DFT results

Calculations on a HfSSe/molybdenum ditelluride heterobilayer with r2SCAN+rVV10 with HSE06 band edges (remark: this method failed a lab check: barrier for holes) yield a valence band offset E_v(MoTe2) − E_v(HfSSe) of 1.03 eV. Calculations on a hafnium nitride bromide/CdPSe3 heterobilayer with r2SCAN+rVV10 with HSE06 band edges (remark: this method failed a lab check: barrier for holes) yield a valence band offset E_v(CdPSe3) − E_v(HfNBr) of 0.773 eV. Calculations on a lead iodide/platinum dioxide heterobilayer with r2SCAN+rVV10 with HSE06 band edges (remark: this method failed a lab check: barrier for holes) yield a valence band offset E_v(PtO2) − E_v(PbI2) of -1.370 eV. Calculations on a germanium monohydride/In2Se3-tet heterobilayer with r2SCAN+rVV10 with HSE06 band edges (remark: this method failed a lab check: barrier for holes) yield a valence band offset E_v(In2Se3-tet) − E_v(GeH) of -0.381 eV.